DFT results

- Ba4Bi3ScO12 (Im-3m): r²SCAN N_5d(E_F) of Ba in states/(eV·Ba atom) 0.001, N_6s(E_F) of Bi in states/(eV·Bi atom) 0.34, N_6p(E_F) of Bi in states/(eV·Bi atom) 0.050, N_3d(E_F) of Sc in states/(eV·Sc atom) 0.21, N_2p(E_F) of O in states/(eV·O atom) 0.19
- AgMnCrS4 (Imma): r²SCAN N_4d(E_F) of Ag in states/(eV·Ag atom) 0.097, N_3d(E_F) of Mn in states/(eV·Mn atom) 0.11, N_3d(E_F) of Cr in states/(eV·Cr atom) 0.038, N_3p(E_F) of S in states/(eV·S atom) 0.15
- Ti6NiRh (I4/mmm): r²SCAN N_3d(E_F) of Ti in states/(eV·Ti atom) 1.14, N_3d(E_F) of Ni in states/(eV·Ni atom) 0.55, N_4d(E_F) of Rh in states/(eV·Rh atom) 0.32
- CaLa4P5 (Immm): r2SCAN+rVV10 N_3d(E_F) of Ca in states/(eV·Ca atom) 0.20, N_5d(E_F) of La in states/(eV·La atom) 0.17, N_4f(E_F) of La in states/(eV·La atom) 0.13, N_3p(E_F) of P in states/(eV·P atom) 1.00
- ThRuIn (C2/m): r²SCAN N_6d(E_F) of Th in states/(eV·Th atom) 0.28, N_5f(E_F) of Th in states/(eV·Th atom) 0.13, N_4d(E_F) of Ru in states/(eV·Ru atom) 0.45, N_5s(E_F) of In in states/(eV·In atom) 0.039, N_5p(E_F) of In in states/(eV·In atom) 0.28
- Ca4YPd5 (P4/mmm): r²SCAN N_3d(E_F) of Ca in states/(eV·Ca atom) 0.26, N_4d(E_F) of Y in states/(eV·Y atom) 0.60, N_4d(E_F) of Pd in states/(eV·Pd atom) 0.13
- BaMg2Zn3 (Cmcm): r²SCAN N_5d(E_F) of Ba in states/(eV·Ba atom) 0.92, N_3d(E_F) of Zn in states/(eV·Zn atom) 0.005
- BaMg10Zn2 (Fmmm): r²SCAN N_5d(E_F) of Ba in states/(eV·Ba atom) 1.09, N_3d(E_F) of Zn in states/(eV·Zn atom) 0.004
- LiScTl2 (P4/mmm): r²SCAN N_3d(E_F) of Sc in states/(eV·Sc atom) 0.93, N_6s(E_F) of Tl in states/(eV·Tl atom) 0.041, N_6p(E_F) of Tl in states/(eV·Tl atom) 0.36
- YCu2As2O4Te2 (C2/m): r²SCAN N_5p(E_F) of Te in states/(eV·Te atom) 0.61
- FeRuRh2 (P4/mmm): r²SCAN N_3d(E_F) of Fe in states/(eV·Fe atom) 0.61, N_4d(E_F) of Ru in states/(eV·Ru atom) 1.04, N_4d(E_F) of Rh in states/(eV·Rh atom) 0.52
- Ti6GaC (R-3): r²SCAN N_3d(E_F) of Ti in states/(eV·Ti atom) 0.76, N_4s(E_F) of Ga in states/(eV·Ga atom) 0.005, N_4p(E_F) of Ga in states/(eV·Ga atom) 0.11, N_2p(E_F) of C in states/(eV·C atom) 0.11
- ScNi5P2 (Immm): r²SCAN N_3d(E_F) of Sc in states/(eV·Sc atom) 0.51, N_3d(E_F) of Ni in states/(eV·Ni atom) 0.73, N_3p(E_F) of P in states/(eV·P atom) 0.36
- Au3Sn2Si (C2/c): r²SCAN N_5d(E_F) of Au in states/(eV·Au atom) 0.090, N_5s(E_F) of Sn in states/(eV·Sn atom) 0.060, N_5p(E_F) of Sn in states/(eV·Sn atom) 0.48, N_3p(E_F) of Si in states/(eV·Si atom) 0.43
- TiTa8Nb2 (C2/m): r²SCAN N_3d(E_F) of Ti in states/(eV·Ti atom) 1.51, N_5d(E_F) of Ta in states/(eV·Ta atom) 1.11, N_4d(E_F) of Nb in states/(eV·Nb atom) 1.08
- AlB (R3m): r²SCAN N_3p(E_F) of Al in states/(eV·Al atom) 0.16, N_2p(E_F) of B in states/(eV·B atom) 0.094